1. CaLaAl₃O₇(1 0 1̄) surface in P2₁, No. 4, terminated by O over CaAlO: r2SCAN outward relaxation of surface O atoms relative to the slab center -0.14 Å
2. TiGeTe₆ in C2/m, No. 12, valence-band holes: HSE06+SOC Seebeck coefficient α for a doping density of 1e+18/cm³ at 600 K 302 uV/K, Seebeck coefficient α for a doping density of 1e+19/cm³ at 600 K 379 uV/K, Seebeck coefficient α for a doping density of 1e+20/cm³ at 600 K 192 uV/K, Seebeck coefficient α for a doping density of 1e+21/cm³ at 600 K 18 uV/K
3. MnSeO₄·5H₂O in P1̄, No. 2: r²SCAN+U+rVV10 energy above the convex hull 14 meV atom⁻¹, ρ_calc 2.49 g/cm3
4. Bi₄Te₃Se₃ in R3m, No. 160: GW (G₀W₀@r²SCAN) computed band gap E_g 0.68 eV